Formula; Symmetry; Method; Transition temperature T_c calculated with μ* set to 0.10 [K]; Transition temperature T_c calculated with μ* set to 0.16 [K]
selenospinel CuRh2Se4; -; r2SCAN meta-GGA; 7.0; 4.2
PdRhSe4; P2/m; r2SCAN meta-GGA; 0.00; 0.00